Simulation summary

compound & symmetry & theory & remark & result \\
\hline
tetragonal GeS₂ & #122 & DFT-PBEsol & - & conventional cell volume 281.0 Å³; number of atoms in the cell 12 \\
Sr₂Cu₂InSi & #99 & PET-OMat-S (machine-learned potential) & - & conventional cell volume (6 atoms) 146.2 Å³; volume per atom 24.37 Å³ \\
NaLiCd₃O₄ & #8 & MACE-MPA-0 (machine-learned potential) & - & conventional cell volume 267.8 Å³; number of atoms in the cell 18 \\
LiBe₂(BO₃)F₂ & #4 & DFT-r2SCAN & - & conventional cell volume 187.4 Å³; number of atoms in the cell 18 \\
Au2Ag2Ga & C2/c & DFT-r2SCAN & - & conventional cell volume 343.3 Å³; number of atoms in the cell 20; volume per atom 17.16 Å³ \\
YGe₃N₃ & #14 & DFT-r2SCAN & - & conventional cell volume 910.6 Å³; number of formula units Z 8; volume per atom 16.26 Å³ \\
La3Al15Ge5O37 & Cc & DFT-PBEsol & doubtful: the cell isn't fully relaxed & conventional cell volume (240 atoms) 2465 Å³ \\
MgTlO₆Br & #149 & DFT-HSE06 & - & conventional cell volume 102.1 Å³; number of atoms in the cell 9; volume per atom 11.35 Å³ \\
RaHfTe₃ & #62 & r2SCAN+rVV10 & - & conventional cell volume 701.0 Å³; number of formula units Z 4 \\
B2 MnPd & - & MACE-MPA-0 (machine-learned potential) & not the ground state & conventional cell volume (2 atoms) 30.39 Å³; volume per atom 15.20 Å³ \\
Zn2NCl & P3m1 & vdW-DF-cx & - & conventional cell volume (4 atoms) 66.04 Å³ \\
RhAl3 & Pm-3n & DFT (LDA) & - & conventional cell volume (Z = 2) 113.4 Å³ \\
Cs₂KAuSe₂ & #72 & DFT-PBEsol & - & conventional cell volume 850.8 Å³; number of atoms in the cell 24 \\
Sc₃V₃Tl₂C₂ & #115 & DFT-r2SCAN & doubtful & conventional cell volume 164.2 Å³; number of formula units Z 1 \\
Mg₂CdZn₂Se₅ & #119 & SevenNet-0 (machine-learned potential) & - & conventional cell volume (20 atoms) 523.3 Å³ \\
Si₃CGe₂ & #119 & PET-OMat-S (machine-learned potential) & - & conventional cell volume 208.8 Å³; number of formula units Z 2 \\